When a dilute Ni solute in CoSn3 (space group Cmce) is calculated with r2SCAN (remark: it replaces Co; with a chemical potential of 0.0 eV for the replaced atom), the solution energy referenced to the solute's elemental chemical potential is -0.41 eV. We ran r2SCAN on a dilute Cu impurity in RuO2 (space group P42/mnm) (remark: it replaces Ru; with a chemical potential of -1.38 eV for the replaced atom) and found that its solution energy referenced to the solute's elemental chemical potential is 0.28 eV. When a dilute Cr impurity in L10-ordered GaMn is calculated with r2SCAN (remark: it replaces Mn; with a chemical potential of -0.4 eV for the replaced atom), the solution energy referenced to the solute's elemental chemical potential is 0.23 eV. When a dilute Cr solute in C40 TaSi2 (space group P6222) is calculated with r2SCAN (remark: it replaces Ta; with a chemical potential of -1.38 eV for the replaced atom), the solution energy referenced to the solute's elemental chemical potential is -0.06 eV. We ran r2SCAN on a dilute P impurity in Mn2Ge (space group P63/mmc) (remark: it replaces Ge; with a chemical potential of -0.36 eV for the replaced atom) and found that its solution energy referenced to the solute's elemental chemical potential is -0.85 eV. We ran r2SCAN on a dilute Si impurity in Sn2ZnY (space group P4/nmm) (remark: it replaces Sn; with a chemical potential of 0.0 eV for the replaced atom) and found that its solution energy referenced to the solute's elemental chemical potential is 0.16 eV. When a dilute Zr impurity in In2AuCa (space group Cmcm) is calculated with r2SCAN (remark: it replaces Ca; with a chemical potential of -1.62 eV for the replaced atom), the solution energy referenced to the solute's elemental chemical potential is -0.04 eV.